Computed values

We ran r2SCAN meta-GGA on Zr2GaAl3 [R-3m] and found that its colour parameter L* is 79, its a* is 3, its yellowness (b*) is 1 and its C* (CIELAB color) is 4.
We ran r2SCAN meta-GGA on Au<sub>2</sub>AlSn [P2<sub>1</sub>/m] and found that its colour parameter L* is 89, its a* is 0.00, its yellowness (b*) is 1 and its C* (CIELAB color) is 1.
We ran r2SCAN meta-GGA on Sr2Au2Ga [C2/m] and found that its colour parameter L* is 79, its a* is 1, its yellowness (b*) is 10 and its C* (CIELAB color) is 10.
We ran r2SCAN meta-GGA on Y<sub>6</sub>Ru<sub>2</sub>Ga [Immm] and found that its colour parameter L* is 79, its a* is 0.00, its yellowness (b*) is -1 and its C* (CIELAB color) is 1.
We ran r2SCAN meta-GGA on Sr<sub>2</sub>PdSi [Amm2] and found that its colour parameter L* is 73, its a* is 4, its yellowness (b*) is 4 and its C* (CIELAB color) is 5.
We ran r2SCAN meta-GGA on DyBe<sub>13</sub> [Fm-3c] and found that its colour parameter L* is 74, its a* is -1, its yellowness (b*) is 4 and its C* (CIELAB color) is 4.
We ran r2SCAN meta-GGA on ScMoCr<sub>4</sub> [F-43m] and found that its colour parameter L* is 85, its a* is 0.00, its yellowness (b*) is 3 and its C* (CIELAB color) is 3.
We ran r2SCAN meta-GGA on SrIrGe2 [Cmcm] and found that its colour parameter L* is 76, its a* is -1, its yellowness (b*) is 10 and its C* (CIELAB color) is 11.
We ran r2SCAN meta-GGA on Y<sub>2</sub>Ru<sub>3</sub>Zn [R-3m] and found that its colour parameter L* is 82, its a* is 0.00, its yellowness (b*) is 3 and its C* (CIELAB color) is 3.
We ran r²SCAN+rVV10 on BiIn<sub>2</sub>Te<sub>3</sub> [Immm] and found that its colour parameter L* is 82, its a* is 3, its yellowness (b*) is -4 and its C* (CIELAB color) is 5.
When iridium [P6<sub>3</sub>/mmc] is calculated with r2SCAN meta-GGA, the colour parameter L* is 89, the a* is 3, the yellowness (b*) is 2 and the C* (CIELAB color) is 4.
When ScZrZnAl [P4mm] is calculated with r2SCAN meta-GGA, the colour parameter L* is 80, the a* is 0.00, the yellowness (b*) is 0.00 and the C* (CIELAB color) is 1.
We ran r2SCAN meta-GGA on Mg<sub>2</sub>SbS [R-3m] and found that its colour parameter L* is 74, its a* is -1, its yellowness (b*) is 16 and its C* (CIELAB color) is 16.
We ran r2SCAN meta-GGA on CaNi2Sb [R-3m] and found that its colour parameter L* is 70, its a* is 4, its yellowness (b*) is -3 and its C* (CIELAB color) is 5.
We ran r2SCAN meta-GGA on Y<sub>3</sub>IrPt<sub>2</sub>Sn<sub>3</sub> [P-62m] and found that its colour parameter L* is 74, its a* is 1, its yellowness (b*) is 3 and its C* (CIELAB color) is 3.
We ran r2SCAN meta-GGA on Ca<sub>3</sub>Mg<sub>2</sub>Cu<sub>7</sub> [R-3m] and found that its colour parameter L* is 87, its a* is 3, its yellowness (b*) is 12 and its C* (CIELAB color) is 12.